Simulation summary

Cl4 Mg5 Na4 Se5 (Pmmn) was studied in DFT-r2SCAN, where its net magnetic moment equals 0.00 μB/formula unit. Ag1 Cu1 Si1 Te3 (P2₁/m) was studied in r²SCAN+rVV10, where its total spin moment per formula unit equals 0.00 μB. Within r²SCANh, K2 Pd1 S1 (Cmcm) is found to have a magnetic moment of 0.00 μB per formula unit. hematite (diiron trioxide) was studied in r²SCAN+D4 (remark: in its own antiferromagnetic order), where its net magnetic moment equals 0.00 μB/formula unit. Within DFT-r2SCAN, Cl3 Li1 Pb1 (R3c) is found to have a magnetic moment of 0.00 μB/formula unit. Eu2PBr (R-3m) was studied in DFT-r2SCAN, where its magnetic moment equals 14.00 μB per formula unit. Al1 V1 (Fd3̄m) was studied in DFT-r2SCAN, where its net moment per formula unit equals 0.00 μB. Ce1 Pt2 Zn3 (P6/mmm) was studied in DFT (LDA) (remark: another spin order may be lower), where its total spin moment equals 0.55 μB/formula unit.